DFT results

Cu2TeSe3 (space group Cc) by TM -> calculated bandgap 0.44 eV